crystal  symmetry  method  avg. NN distance at the Se site (6 neighbors) [Å]
Ca3Sn2PbSe6  C2/m  DFT (r2SCAN)  3.008
Ba4PtSeI2  P2/m  DFT (r2SCAN)  3.286